Zn3Al (Pm-3m) by DFT (PBEsol) -> bulk modulus 87 GPa
Al2Si2Sr (P63/mmc) by r2SCAN meta-GGA (remark: metallic, and in good metals electrons carry most of the heat) -> bulk over shear modulus 1.62, longitudinal sound speed 6.30 km/s, transverse sound speed 3.66 km/s, mean sound speed 4.06 km/s, Debye temperature 428 K, minimum lattice thermal conductivity 0.95 W/(m K)
O9Pb3Sb4 (R3), temperature: 300 by Boltzmann equation in r²SCAN -> mean lattice thermal conductivity at 300 K by the Boltzmann equation in r2SCAN 0.46 W/(m K), lattice thermal conductivity in its worst direction at 300 K by the Boltzmann equation in r2SCAN 0.43 W/(m K), ratio of the best direction's lattice thermal conductivity to the worst's at 300 K by the Boltzmann equation in r2SCAN 1.17, mean width of the phonons, as a share of their frequency, at 300 K by the Boltzmann equation in r2SCAN 7.09 %, share of the lattice thermal conductivity that is tunnelling between modes at 300 K by the Boltzmann equation in r2SCAN 53.62 %
C3In3Sc4W2 (C2/c) by r2SCAN meta-GGA -> states at Fermi level with spin-orbit coupling 0.32 per eV per atom
HfTi3Rh6 (P21/m) by r2SCAN meta-GGA -> volume 14.9 Å³/atom
Sc2Si5W4 (Ibam) by r2SCAN meta-GGA -> mean interband ε2 from 800 to 2500 nm 26
Ca4MgIn3 (R-3m) by r2SCAN meta-GGA -> nearest neighbours (Ca–In) 3.27 Å, nearest neighbours (Ca–Mg) 3.36 Å
GeMn2Se4 (I-42m), 300 K by r²SCAN+rVV10 -> frequency below which heat is carried in 100 nm grains (50%) 39 cm-1, frequency below which heat is carried in 100 nm grains (90%) 88 cm-1
BeCdP4Sn2 (I-4), CB electrons by HSE06 with spin–orbit coupling -> highest power factor over relaxation time (300 K) 14 ×10¹⁰ W/(m K² s), highest power factor over relaxation time (600 K) 46 ×10¹⁰ W/(m K² s), highest power factor over relaxation time (900 K) 82 ×10¹⁰ W/(m K² s)
La3O6Y (R-3), hydrogen interstitial, at the allowed chemical potentials that minimize its formation energy by r²SCAN with HSE06 band edges -> formation energy with Fermi level in mid gap 0.81 eV
MgRuSn4 (I4/mcm) by r2SCAN meta-GGA -> net moment 0.00 μB/atom
GePt5 (P-1) by r2SCAN meta-GGA -> electrons per atom (filled shells, Pt 5d) 9.0, band centre from the Fermi level (filled shells, Pt 5d) -3.34 eV, electrons per atom (filled shells, Ge 4s) 1.4, band centre from the Fermi level (filled shells, Ge 4s) -9.74 eV, electrons per atom (filled shells, Ge 4p) 2.7, band centre from the Fermi level (filled shells, Ge 4p) -5.29 eV